Simulation summary

Nb2GeC MAX phase (space group P6_3/mmc, No. 194) by r²SCAN with the coupling to phonons → γ (r2SCAN, with SOC correction if any) 4.19 mJ/(mol K²)
V2RuSi (space group P4_122, No. 91), spin-orbit: if heavy by r²SCAN with the coupling to phonons → γ (r2SCAN, with SOC correction if any) 8.54 mJ/(mol K²)
HfIn (space group P4/mmm, No. 123) by Eliashberg theory (on r²SCAN's linear response, with PBEsol's spin-orbit correction) → γ (r2SCAN, with SOC correction if any) 3.34 mJ/(mol K²), anisotropic Eliashberg Tc with the r2SCAN functional (incl. SOC correction, if any) 0.0 K, dimensionless e-ph coupling constant 0.31, T_c (isotropic Migdal–Eliashberg) 0.0 K, λ × mean-squared phonon energy from r2SCAN (SOC correction included, if any) 55 meV², r2SCAN logarithmically averaged phonon energy ħω_log, with the spin-orbit coupling correction if any 11.6 meV
ScPt6Sn (space group P4/mmm) by Eliashberg theory (on r²SCAN's linear response, with PBEsol's spin-orbit correction) → γ (r2SCAN, with SOC correction if any) 11.24 mJ/(mol K²), anisotropic Eliashberg Tc with the r2SCAN functional (incl. SOC correction, if any) 0.0 K, dimensionless e-ph coupling constant 0.248, r2SCAN-based isotropic Migdal–Eliashberg critical temperature corrected for spin-orbit interaction where applicable 0.0 K, λ × mean-squared phonon energy from r2SCAN (SOC correction included, if any) 40 meV², ω_ln 10.7 meV
PbY5Te4 (space group I4/m, No. 87) by Eliashberg theory (on r²SCAN's linear response, with PBEsol's spin-orbit correction) → γ (r2SCAN, with SOC correction if any) 15.77 mJ/(mol K²), anisotropic Eliashberg Tc with the r2SCAN functional (incl. SOC correction, if any) 0.5 K, dimensionless e-ph coupling constant 0.45, T_c (isotropic Migdal–Eliashberg) 0.5 K, r2SCAN London penetration depth λ_L in the clean limit, including any SOC correction 59 nm, r2SCAN superconducting coherence length in the clean limit, including any spin-orbit correction 1323 nm
HfRhZn (space group Cmcm, No. 63) by Eliashberg theory (on r²SCAN's linear response, with PBEsol's spin-orbit correction) → γ (r2SCAN, with SOC correction if any) 3.87 mJ/(mol K²), anisotropic Eliashberg Tc with the r2SCAN functional (incl. SOC correction, if any) 0.0 K, λ_ep (r2SCAN, with any SOC correction) 0.33, r2SCAN-based isotropic Migdal–Eliashberg critical temperature corrected for spin-orbit interaction where applicable 0.0 K, λ⟨ω²⟩ 84.4 meV², r2SCAN logarithmically averaged phonon energy ħω_log, with the spin-orbit coupling correction if any 14.3 meV
KLiSn (space group I4/mmm) by Eliashberg theory (on r²SCAN's linear response, with PBEsol's spin-orbit correction) → γ (r2SCAN, with SOC correction if any) 1.85 mJ/(mol K²), anisotropic Eliashberg Tc with the r2SCAN functional (incl. SOC correction, if any) 0.0 K, dimensionless e-ph coupling constant 0.16, r2SCAN-based isotropic Migdal–Eliashberg critical temperature corrected for spin-orbit interaction where applicable 0.0 K, λ × mean-squared phonon energy from r2SCAN (SOC correction included, if any) 52 meV², r2SCAN logarithmically averaged phonon energy ħω_log, with the spin-orbit coupling correction if any 11.4 meV
Na5B6C6 (space group P-31m), spin-orbit: if heavy by r²SCAN with the coupling to phonons → γ (r2SCAN, with SOC correction if any) 14.97 mJ/(mol K²)
LaRhAs (space group I4_1md, No. 109), spin-orbit: if heavy by r²SCAN with the coupling to phonons → γ (r2SCAN, with SOC correction if any) 5.46 mJ/(mol K²)
Sn2S3 (space group P-3m1, No. 164) by Eliashberg theory (on r²SCAN's linear response, with PBEsol's spin-orbit correction) → γ (r2SCAN, with SOC correction if any) 3.02 mJ/(mol K²), anisotropic Eliashberg Tc with the r2SCAN functional (incl. SOC correction, if any) 1.1 K, dimensionless e-ph coupling constant 0.55, T_c (isotropic Migdal–Eliashberg) 0.7 K, r2SCAN pairing gap variation over the Fermi surface, with spin-orbit correction if any 124 %, r2SCAN London penetration depth λ_L in the clean limit, including any SOC correction 136 nm
Zr3CdO (space group Cmcm, No. 63), spin-orbit: if heavy by r²SCAN with the coupling to phonons → γ (r2SCAN, with SOC correction if any) 8.92 mJ/(mol K²)
TaNb5InSb (space group P4mm) by Eliashberg theory (on r²SCAN's linear response, with PBEsol's spin-orbit correction) → γ (r2SCAN, with SOC correction if any) 21.53 mJ/(mol K²), anisotropic Eliashberg Tc with the r2SCAN functional (incl. SOC correction, if any) 1.5 K, dimensionless e-ph coupling constant 0.50, T_c (isotropic Migdal–Eliashberg) 1.2 K, r2SCAN pairing gap variation over the Fermi surface, with spin-orbit correction if any 66 %, r2SCAN London penetration depth λ_L in the clean limit, including any SOC correction 68 nm
MgTiNi (space group P4/nmm) by r²SCAN with the coupling to phonons → γ (r2SCAN, with SOC correction if any) 10.38 mJ/(mol K²)
La3HgO (space group Imma) by Eliashberg theory (on r²SCAN's linear response, with PBEsol's spin-orbit correction) → γ (r2SCAN, with SOC correction if any) 8.56 mJ/(mol K²), anisotropic Eliashberg Tc with the r2SCAN functional (incl. SOC correction, if any) 0.5 K, dimensionless e-ph coupling constant 0.47, T_c (isotropic Migdal–Eliashberg) 0.5 K, r2SCAN London penetration depth λ_L in the clean limit, including any SOC correction 88 nm, r2SCAN superconducting coherence length in the clean limit, including any spin-orbit correction 789 nm
Ti2Mo2C3 (space group C2/m), spin-orbit: if heavy by r²SCAN with the coupling to phonons → γ (r2SCAN, with SOC correction if any) 7.61 mJ/(mol K²)
YZr2Ru3 (space group P4/mmm, No. 123) by r²SCAN with the coupling to phonons → γ (r2SCAN, with SOC correction if any) 4.65 mJ/(mol K²)
NaCaGa4P4 (space group P-3m1), spin-orbit: if heavy by r²SCAN with the coupling to phonons → γ (r2SCAN, with SOC correction if any) 9.97 mJ/(mol K²)
YTc4Si2 (space group Cmmm, No. 65), spin-orbit: if heavy by r²SCAN with the coupling to phonons → γ (r2SCAN, with SOC correction if any) 24.06 mJ/(mol K²)
CaRhAl (space group Pnma, No. 62), spin-orbit: if heavy by r²SCAN with the coupling to phonons → γ (r2SCAN, with SOC correction if any) 4.63 mJ/(mol K²)
HfTa2N (space group P4/nmm) by Eliashberg theory (on r²SCAN's linear response, with PBEsol's spin-orbit correction) → γ (r2SCAN, with SOC correction if any) 8.58 mJ/(mol K²), anisotropic Eliashberg Tc with the r2SCAN functional (incl. SOC correction, if any) 2.7 K, dimensionless e-ph coupling constant 0.60, T_c (isotropic Migdal–Eliashberg) 2.3 K, r2SCAN pairing gap variation over the Fermi surface, with spin-orbit correction if any 63 %, r2SCAN London penetration depth λ_L in the clean limit, including any SOC correction 56 nm
Si2Te3 (space group P-31m) by Eliashberg theory (on r²SCAN's linear response, with PBEsol's spin-orbit correction) → γ (r2SCAN, with SOC correction if any) 12.17 mJ/(mol K²), anisotropic Eliashberg Tc with the r2SCAN functional (incl. SOC correction, if any) 4.3 K, dimensionless e-ph coupling constant 0.77, T_c (isotropic Migdal–Eliashberg) 3.9 K, r2SCAN London penetration depth λ_L in the clean limit, including any SOC correction 117 nm, r2SCAN superconducting coherence length in the clean limit, including any spin-orbit correction 60 nm